Calculated properties

compound & space group & theory & remark & harmonic mean of the directional hole effective masses [mₑ] \\
\hline
CaMgS$_{2}$ & #63 & GGA-PBEsol & doubtful & 0.499 \\
TiSi$_{2}$C$_{3}$ & #186 & GLLB-SC & - & 0.618 \\
ZnAlSbTe & #160 & OFR2 & - & 0.213 \\
LaY$_{2}$Cu$_{3}$O$_{6}$ & #12 & SOGGA & - & 1.870 \\